Calculated properties

At the PBE+D3 level, CuAu-ordered GaInSb2 shows a volume of the unit cell of 129.0 Å³ and a number of atoms in the cell of 4.
According to HSE06, MgAl2Ge2 (P-3m1) has a conventional cell volume (Z = 1) of 98.61 Å³ and a volume per atom of 19.72 Å³.
According to r2SCAN+rVV10, ErOCl (R-3m) has a cell volume (hexagonal axes, Z = 6) of 333.5 Å³.
According to MACE-MPA-0 (machine-learned potential), AlAsInN (P3m1) has a unit cell volume (Z = 1) of 76.70 Å³.